First-principles data

Calculations on Zn2MgO3 (R3m) with DFT-r2SCAN yield a shear modulus of elasticity of 45 GPa and an elastic modulus of 122 GPa.
Calculations on Ca4MgHgAs4 (P21) with DFT-r2SCAN yield a shear modulus of elasticity of 29 GPa and an elastic modulus of 73 GPa.
Calculations on Mn3Ti3S8 (R-3m) with DFT-r2SCAN yield a shear modulus of elasticity of 29.1 GPa, an elastic modulus of 77.7 GPa, a Poisson's ratio σ of 0.34, a density ρ of 3.47 g/cm3, a bulk modulus under hydrostatic loading of 78.6 GPa and a universal elastic anisotropy index of 0.63.
Calculations on Ga3Nb5B (P6_3/mcm) with DFT-r2SCAN yield a shear modulus of elasticity of 127 GPa, an elastic modulus of 311 GPa, a Poisson's ratio σ of 0.22, a density ρ of 8.12 g/cm3, a bulk modulus under hydrostatic loading of 185 GPa and a universal elastic anisotropy index of 0.00.
Calculations on LiCu(SO4)F (lithium copper fluorosulfate) (C2/c) with DFT-r2SCAN yield a shear modulus of elasticity of 31.0 GPa, an elastic modulus of 79.8 GPa, a Poisson's ratio σ of 0.29, a density ρ of 3.52 g/cm3, a bulk modulus under hydrostatic loading of 53.0 GPa and a universal elastic anisotropy index of 2.4.
Calculations on Zr2Al3 (Fdd2) with r2SCAN+rVV10 yield a shear modulus of elasticity of 77 GPa and an elastic modulus of 190 GPa.
Calculations on In4HfMg3 (I4/mmm) with DFT-r2SCAN yield a shear modulus of elasticity of 23.9 GPa, an elastic modulus of 63.5 GPa, a Poisson's ratio σ of 0.33, a density ρ of 6.73 g/cm3, a bulk modulus under hydrostatic loading of 60.6 GPa and a universal elastic anisotropy index of 0.81.
With DFT-r2SCAN, we obtain for CrWAsO (P4/nmm) a shear modulus of elasticity of 40.3 GPa, an elastic modulus of 108 GPa, a Poisson's ratio σ of 0.35, a density ρ of 7.80 g/cm3, a bulk modulus under hydrostatic loading of 108 GPa and a universal elastic anisotropy index of 2.8.
With DFT-r2SCAN, we obtain for monoclinic zinc diarsenide a shear modulus of elasticity of 35 GPa and an elastic modulus of 87 GPa.
With r2SCAN+rVV10, we obtain for K2S2O6 (potassium dithionate) (P321) a shear modulus of elasticity of 11 GPa and an elastic modulus of 29 GPa.
With DFT-r2SCAN, we obtain for Ni4SiB (P-6) a shear modulus of elasticity of 70 GPa and an elastic modulus of 192 GPa.
With r2SCAN+U+rVV10, we obtain for MnWO4 (manganese tungsten oxide) (P2/c) a shear modulus of elasticity of 58 GPa and an elastic modulus of 153 GPa.
Calculations on XeF2 (xenon(II) fluoride) (I4/mmm) with r2SCAN+rVV10 yield a shear modulus of elasticity of 10.6 GPa, an elastic modulus of 26.4 GPa, a Poisson's ratio σ of 0.25, a density ρ of 4.65 g/cm3, a bulk modulus under hydrostatic loading of 16.6 GPa and a universal elastic anisotropy index of 0.90. Experiment gives XeF2 (I4/mmm) a density of 4300 kg/m³ (solid, 298 K) and a bulk modulus of 9.8 GPa (solid, 298 K).
Calculations on Ag2MgBa (Pmmn) with DFT-r2SCAN yield a shear modulus of elasticity of 13.1 GPa, an elastic modulus of 34.7 GPa, a Poisson's ratio σ of 0.32, a density ρ of 5.44 g/cm3, a bulk modulus under hydrostatic loading of 32.1 GPa and a universal elastic anisotropy index of 0.29.
Calculations on Pd6YSb4 (P-6m2) with DFT-r2SCAN yield a shear modulus of elasticity of 25.2 GPa, an elastic modulus of 70.6 GPa, a Poisson's ratio σ of 0.40, a density ρ of 9.42 g/cm3, a bulk modulus under hydrostatic loading of 122 GPa and a universal elastic anisotropy index of 0.20.
Calculations on Re6Eu2S11 (R-3c) with DFT-r2SCAN yield a shear modulus of elasticity of 32.9 GPa, an elastic modulus of 84.2 GPa, a Poisson's ratio σ of 0.28, a density ρ of 7.87 g/cm3, a bulk modulus under hydrostatic loading of 60.4 GPa and a universal elastic anisotropy index of 0.70.
Calculations on InNiPr (P-62m) with DFT-r2SCAN yield a shear modulus of elasticity of 25.8 GPa, an elastic modulus of 70.1 GPa, a Poisson's ratio σ of 0.36, a density ρ of 7.99 g/cm3, a bulk modulus under hydrostatic loading of 81.8 GPa and a universal elastic anisotropy index of 1.9.
Calculations on SnKO2 (P2_1/c) with r2SCAN+rVV10 yield a shear modulus of elasticity of 15 GPa and an elastic modulus of 37 GPa.
With DFT-r2SCAN, we obtain for BeSO4 (I-4) a shear modulus of elasticity of 36.9 GPa, an elastic modulus of 82.8 GPa, a Poisson's ratio σ of 0.12, a density ρ of 2.50 g/cm3, a bulk modulus under hydrostatic loading of 33.3 GPa and a universal elastic anisotropy index of 0.80. In the lab, it shows a density of 2.443 g/cm³ (tetragonal, 298 K).
With DFT-r2SCAN, we obtain for VH2 (vanadium dihydride) (I4/mmm) a shear modulus of elasticity of 64.5 GPa, an elastic modulus of 165 GPa, a Poisson's ratio σ of 0.28, a density ρ of 4.44 g/cm3, a bulk modulus under hydrostatic loading of 123 GPa and a universal elastic anisotropy index of 0.60. As measured, VH2 (Fm-3m) has a density of 4.55 g/cm³.
Calculations on Pd2Sc2Ge (C2/c) with DFT-r2SCAN yield a shear modulus of elasticity of 41.5 GPa, an elastic modulus of 112 GPa, a Poisson's ratio σ of 0.35, a density ρ of 7.07 g/cm3, a bulk modulus under hydrostatic loading of 121 GPa and a universal elastic anisotropy index of 0.88.
Calculations on 12H-Ru2Cr2Ba6Na2O17 with DFT-r2SCAN yield a shear modulus of elasticity of 40.1 GPa, an elastic modulus of 103 GPa, a Poisson's ratio σ of 0.28, a density ρ of 5.50 g/cm3, a bulk modulus under hydrostatic loading of 79.6 GPa and a universal elastic anisotropy index of 0.16.
Calculations on CuZn2 (Cmcm) with r2SCAN+rVV10 yield a shear modulus of elasticity of 51 GPa and an elastic modulus of 135 GPa.
With DFT-r2SCAN, we obtain for PrTaO4 (P21/c) a shear modulus of elasticity of 48 GPa and an elastic modulus of 130 GPa.